{"formula": "tetragonal RuSn2", "sg": "I4/mcm", "case": "-1.6% biaxial strain in the (100) plane", "xc": "PBEsol", "lowest ω_opt(Γ) (< 0 if imaginary) [cm⁻¹]": 61.91}
{"formula": "La2Ni9In", "sg": "Cmmm", "xc": "r2SCAN", "5d-projected local density of states at the Fermi level per eV per lanthanum atom": 0.36, "4f-projected local density of states at the Fermi level per eV per lanthanum atom": 0.046, "3d-projected local density of states at the Fermi level per eV per nickel atom": 0.74, "5s-projected local density of states at the Fermi level per eV per indium atom": 0.043, "5p-projected local density of states at the Fermi level per eV per indium atom": 0.39}
{"formula": "rhombohedral ordered GeS0.5Te0.5", "sg": "R3m", "case": "+1.5% biaxial strain in the (0001) plane, other dimensions held", "xc": "optB88-vdW", "lowest ω_opt(Γ) (< 0 if imaginary) [cm⁻¹]": 53.96}
{"formula": "HfMnCoSn", "sg": "F-43m", "xc": "PET-OMat-S (machine-learned potential)", "polycrystalline longitudinal sound velocity [km/s]": 5.089, "polycrystalline transverse sound velocity [km/s]": 2.870, "Debye temperature from elastic wave velocities [K]": 384.1}
{"formula": "ordered cubic perovskite PIN", "xc": "PBEsol", "lowest ω_opt(Γ) (< 0 if imaginary) [cm⁻¹]": -179.8, "direction-averaged optical dielectric constant": 6.938, "directionally averaged long-wavelength refractive index": 2.634, "linear birefringence (e-ray index minus o-ray index)": 0.000}
{"formula": "rhombohedral TaHS2", "sg": "R3m", "xc": "r2SCAN+rVV10", "electron mass m* in the basal (ab) plane [m_0]": 0.67, "electron mass parallel to the c-axis [m_0]": 0.80}
{"formula": "orthorhombic ZnBe4Se5", "sg": "Cmc21", "xc": "r2SCAN+rVV10", "density ρ [g cm⁻³]": 4.57, "energy above the convex hull of competing phases [meV atom⁻¹]": 16, "energy of cohesion [eV/atom]": 3.98}
{"formula": "rhombohedral Li2TlSbBr6", "sg": "R-3", "xc": "r2SCAN", "lowest ω_opt(Γ) (< 0 if imaginary) [cm⁻¹]": 30.87}
{"formula": "TlYTe2", "sg": "R-3m", "xc": "r2SCAN and r2SCAN+rVV10", "highest LO frequency of the IR-active modes [cm⁻¹]": 195}
{"formula": "monoclinic MnSc2Se4", "sg": "C2/m", "xc": "r2SCAN shifted to the HSE06 gap", "refractive index for 589 nm light polarised at an angle of 25° to the a-axis": 3.23, "n (E ∥ b, λ = 589 nm)": 3.33, "RI at 589 nm (52° from the c axis)": 3.51}
{"formula": "monoclinic Ca2ZnIn3", "sg": "Cm", "xc": "r2SCAN", "density of electronic states g(E) within roughly 0.2 eV on either side of the Fermi level [states/eV per atom]": 0.324, "intraband plasma frequency ωp (isotropic average) [eV]": 3.698, "direction-averaged ρλ [10⁻¹⁶ Ω m²]": 24.18}
{"formula": "monoclinic Cu2PuBr8", "sg": "C2/m", "xc": "r2SCAN+rVV10", "hole eff. mass (in-plane) [m_0]": 4.1, "hole density-of-states effective mass [m_0]": 3.8, "effective density of states in the valence band at 300 K [cm^-3]": 1.9e+20, "energy offset ΔE to the next same-spin valence band [eV]": 0.07, "energy separation between the spin-up and spin-down valence-band maxima [eV]": 0.10}
{"formula": "amorphous Ge20As7Te44Se29", "xc": "r2SCAN with HSE06's shift", "remark": "a learned potential made the glass", "refractive index (1550 nm)": 3.288}
{"formula": "tetragonal BaLa2Cd", "sg": "P4mm", "xc": "PET-MAD-S 1.6 (machine-learned potential)", "lowest ω_opt(Γ) (< 0 if imaginary) [cm⁻¹]": 53.96}
{"formula": "tetragonal ordered Ge0.25Si0.75", "sg": "P-4m2", "xc": "HSE06 + SOC", "intrinsic electrical conductivity in the a direction divided by the relaxation time at 600 K [×10¹⁸ per Ω m s]": 0.00072, "intrinsic electrical conductivity in the a direction divided by the relaxation time at 900 K [×10¹⁸ per Ω m s]": 0.030, "undoped conductivity σ along lattice vector c divided by scattering time τ at 600 K [×10¹⁸ per Ω m s]": 0.00099, "undoped conductivity σ along lattice vector c divided by scattering time τ at 900 K [×10¹⁸ per Ω m s]": 0.037}
{"formula": "CsNa2SbSeS3", "sg": "Cm", "xc": "PET-OMAD-S+D3(BJ) (machine-learned potential)", "formation energy per atom [eV/atom]": -0.89}
{"formula": "monoclinic dinickel diphosphate", "sg": "C2/m", "xc": "r2SCAN+U", "electron effective mass [m_0]": 6.10}
{"formula": "Chevrel-phase CuMo3S4", "sg": "P-1", "case": "(001) surface plane, Cu-terminated, with S beneath", "xc": "r2SCAN", "electron work function [eV]": 5.09}
{"formula": "rhombohedral Ti3Fe8Ga", "sg": "R3m", "xc": "r2SCAN + SOC", "magnetocrystalline energy [meV per magnetic atom]": -0.012, "spin magnetisation [T]": 1.08}
{"formula": "tetragonal FeCo2Si6", "sg": "I4/mmm", "xc": "r2SCAN", "volume per atom [Å³ per atom]": 12.7}
{"formula": "LaPd2BiSb", "sg": "P4/nmm", "xc": "r2SCAN", "ρλ along the worst axis [×10⁻¹⁶ Ω m²]": 28.8}
{"formula": "InSbSe2", "sg": "R-3m", "xc": "r2SCAN+rVV10", "remark": "metallic, and in good metals electrons carry most of the heat", "B/G": 1.81, "longitudinal sound velocity [km/s]": 3.56, "S-wave velocity VS [km/s]": 2.01, "average speed of sound [km/s]": 2.23, "Debye temperature [K]": 223, "amorphous limit of the lattice thermal conductivity [W m-1 K-1]": 0.47}
{"formula": "cubic CsF(100) deposited on hexagonal WSe2(0001)", "xc": "r2SCAN+rVV10", "work per unit area to separate the interface into two free surfaces [J m-2]": 0.249, "shortest interfacial contact distance [Å]": 3.77, "interfacial dipole energy [eV]": -0.114}
{"formula": "orthorhombic ScHfGe2", "sg": "Amm2", "xc": "r2SCAN", "optical reflectivity R at 450 nm [%]": 43, "optical reflectivity R at 550 nm [%]": 48, "optical reflectivity R at 633 nm [%]": 49, "optical reflectivity R at 650 nm [%]": 49}
{"formula": "monoclinic CdGeZn2O4", "sg": "P2/m", "xc": "r2SCAN", "volume per atom [Å³ per atom]": 11.4}
{"formula": "monoclinic SrAgBiS3", "sg": "P21/m", "xc": "PBEsol", "remark": "doubtful", "electron effective mass [m_0]": 0.34}
{"formula": "titanium aluminium carbide 312 MAX phase", "case": "positive charge carriers (holes)", "xc": "HSE06 + SOC", "Seebeck coefficient S at T = 300 K and doping concentration 1e+18 cm⁻³ [μV K⁻¹]": 8, "Seebeck coefficient S at T = 300 K and doping concentration 1e+19 cm⁻³ [μV K⁻¹]": 8, "Seebeck coefficient S at T = 300 K and doping concentration 1e+21 cm⁻³ [μV K⁻¹]": 10}
{"formula": "alpha-trisilicon tetranitride", "case": "P atom occupying a N lattice site (PN), site 6c at 0.0 0.69 0.04", "xc": "HSE06", "transition level ε(2+/1+) measured from the VBM [eV]": 0.59, "transition level ε(2+/1+) measured down from the CBM [eV]": 5.55, "transition level ε(1+/0) measured from the VBM [eV]": 0.96, "transition level ε(1+/0) measured down from the CBM [eV]": 5.17, "transition level ε(0/2-) measured from the VBM [eV]": 5.01, "transition level ε(0/2-) measured down from the CBM [eV]": 1.12}
{"formula": "KCaRu2O8", "sg": "P-3m1", "xc": "r2SCAN", "calculated energy band gap [eV]": 0.00}
{"formula": "wurtz-stannite Cu2MgSiSe4", "case": "conduction-band electrons", "xc": "r2SCAN + SOC", "Seebeck coefficient S at T = 900 K and doping concentration 1e+18 cm⁻³ [μV K⁻¹]": -452, "Seebeck coefficient S at T = 900 K and doping concentration 1e+19 cm⁻³ [μV K⁻¹]": -266, "Seebeck coefficient S at T = 900 K and doping concentration 1e+20 cm⁻³ [μV K⁻¹]": -150, "Seebeck coefficient S at T = 900 K and doping concentration 1e+21 cm⁻³ [μV K⁻¹]": -98}
{"formula": "orthorhombic ordered W0.5Mo0.5C", "sg": "Pmm2", "xc": "r2SCAN", "D(EF) with spin-orbit interaction [per eV per atom]": 0.17}
{"formula": "monoclinic C2H10Co2F4N2O6P2", "sg": "C2/c", "xc": "r2SCAN+rVV10", "principal component of the electric field gradient at the nitrogen site [×10²¹ V/m²]": 3.01, "N-site field-gradient asymmetry parameter": 0.07, "size of the N NMR quadrupolar coupling CQ [MHz]": 1.49, "highest nuclear quadrupole resonance frequency of nitrogen [MHz]": 1.14, "principal component of the electric field gradient at the cobalt site [×10²¹ V/m²]": 9.73, "Co-site field-gradient asymmetry parameter": 0.34}